According to r²SCAN, SrTiOsO6 (C2) has a volume of 13.8 Å³ per atom.

According to r2SCAN+rVV10, C15H8ClFO2 (P-1) has a volume of 10.4 Å³ per atom.

According to r2SCAN+rVV10, PtCoSi (P4/nmm) has a volume of 12.5 Å³ per atom.

At the PBEsol level, Hf2W2C3 (C2/m) shows a volume of 12.5 Å³ per atom.